First-principles data

triclinic C₁₃H₁₄N₂O₃S (No. 2) by r2SCAN+rVV10 => formation energy relative to the convex hull 196 meV atom⁻¹, atomisation energy per atom 4.89 eV per atom, theoretical density 1.50 g/cm3
monoclinic Bi₄SnS₇ (No. 11) by r2SCAN+rVV10 => formation energy relative to the convex hull 26 meV atom⁻¹, atomisation energy per atom 3.37 eV per atom, theoretical density 6.42 g/cm3, formation energy E_f calculated with spin–orbit coupling (SOC) -0.339 eV per atom
monoclinic C₂₄H₁₂Cl₄O₈S₈ (No. 12) by r2SCAN+rVV10 => formation energy relative to the convex hull 311 meV atom⁻¹, atomisation energy per atom 4.93 eV per atom, theoretical density 1.95 g/cm3
tetragonal Cs₄Ca₃Cl₁₀ (No. 139) by r2SCAN+rVV10 => formation energy relative to the convex hull 1 meV atom⁻¹, atomisation energy per atom 3.99 eV per atom, theoretical density 3.03 g/cm3
trigonal Bi₂TeSeCl₂ (No. 156) by r2SCAN+rVV10 => formation energy relative to the convex hull 17 meV atom⁻¹, atomisation energy per atom 2.91 eV per atom, theoretical density 6.14 g/cm3, formation energy E_f calculated with spin–orbit coupling (SOC) -0.666 eV per atom
monoclinic Pb₃Ga₂Cl₈ (No. 12) by r2SCAN+rVV10 => formation energy relative to the convex hull 147 meV atom⁻¹, atomisation energy per atom 3.15 eV per atom, theoretical density 4.23 g/cm3, formation energy E_f calculated with spin–orbit coupling (SOC) -1.085 eV per atom
monoclinic Na₃Ce₂NpS₆ (No. 12) by r2SCAN meta-GGA => formation energy relative to the convex hull 0.0 meV atom⁻¹, atomisation energy per atom 4.81 eV per atom, theoretical density 4.37 g/cm3, formation energy E_f calculated with spin–orbit coupling (SOC) -2.024 eV per atom
Cs2RbCo(CN)6 (P21/c) by r2SCAN meta-GGA => formation energy relative to the convex hull 26 meV atom⁻¹, atomisation energy per atom 5.33 eV per atom, theoretical density 2.63 g/cm3
monoclinic Sr₂Y₄Cu₂Fe₂O₁₃ (No. 15) by r2SCAN+U => formation energy relative to the convex hull 3 meV atom⁻¹, theoretical density 5.52 g/cm3
monoclinic K₃DyHo₂O₆ (No. 12) by r2SCAN meta-GGA (remark: 4f levels left out) => formation energy relative to the convex hull 0.0 meV atom⁻¹, theoretical density 6.17 g/cm3
Li2AgZrF8 (I-4) by r2SCAN meta-GGA => formation energy relative to the convex hull 42 meV atom⁻¹, atomisation energy per atom 4.62 eV per atom, theoretical density 4.42 g/cm3
orthorhombic NaCuTiS₃ (No. 62) by r2SCAN meta-GGA => formation energy relative to the convex hull 0.0 meV atom⁻¹, atomisation energy per atom 4.33 eV per atom, theoretical density 3.47 g/cm3
trigonal KNaCmF₆ (No. 147) by r2SCAN meta-GGA => formation energy relative to the convex hull 13 meV atom⁻¹, atomisation energy per atom 4.54 eV per atom, theoretical density 5.53 g/cm3, total moment μ_tot 6 μB per formula unit, formation energy E_f calculated with spin–orbit coupling (SOC) -3.357 eV per atom
orthorhombic SrLu₂O₄ (No. 63) by r2SCAN meta-GGA => formation energy relative to the convex hull 33 meV atom⁻¹, atomisation energy per atom 6.72 eV per atom, theoretical density 8.45 g/cm3
K2Sc2USe6 (C2/m) by r2SCAN+rVV10 => formation energy relative to the convex hull 2 meV atom⁻¹, atomisation energy per atom 4.74 eV per atom, theoretical density 4.59 g/cm3, formation energy E_f calculated with spin–orbit coupling (SOC) -1.789 eV per atom
C12H10N2S6 (P-1) by r2SCAN+rVV10 => formation energy relative to the convex hull 314 meV atom⁻¹, atomisation energy per atom 4.65 eV per atom, theoretical density 1.64 g/cm3
monoclinic Cs₂LiCl₃ (No. 15) by r2SCAN+rVV10 => formation energy relative to the convex hull 9 meV atom⁻¹, atomisation energy per atom 3.45 eV per atom, theoretical density 3.22 g/cm3
triclinic GdCu(SeO₃)₂Cl (No. 2) by r2SCAN+U => formation energy relative to the convex hull 1 meV atom⁻¹, theoretical density 5.01 g/cm3
SrCaNiF6 (P-31c) by r2SCAN+U => formation energy relative to the convex hull 71 meV atom⁻¹, theoretical density 3.62 g/cm3
orthorhombic CsCuNpS₃ (No. 63) by r2SCAN+rVV10 => formation energy relative to the convex hull 0.0 meV atom⁻¹, atomisation energy per atom 4.73 eV per atom, theoretical density 5.67 g/cm3, formation energy E_f calculated with spin–orbit coupling (SOC) -1.542 eV per atom
cubic InHfF₆ (No. 225) by r2SCAN meta-GGA => formation energy relative to the convex hull 166 meV atom⁻¹, atomisation energy per atom 5.08 eV per atom, theoretical density 4.23 g/cm3, formation energy E_f calculated with spin–orbit coupling (SOC) -3.318 eV per atom
triclinic C₉H₁₁NO₃S (No. 2) by r2SCAN+rVV10 => formation energy relative to the convex hull 366 meV atom⁻¹, atomisation energy per atom 4.58 eV per atom, theoretical density 1.60 g/cm3
orthorhombic YAlTe₃ (No. 40) by r2SCAN+rVV10 => formation energy relative to the convex hull 38 meV atom⁻¹, atomisation energy per atom 4.19 eV per atom, theoretical density 4.58 g/cm3, formation energy E_f calculated with spin–orbit coupling (SOC) -1.058 eV per atom
orthorhombic NaPbBr₂Cl (No. 63) by r2SCAN+rVV10 => formation energy relative to the convex hull 12 meV atom⁻¹, atomisation energy per atom 3.18 eV per atom, theoretical density 5.15 g/cm3, formation energy E_f calculated with spin–orbit coupling (SOC) -1.417 eV per atom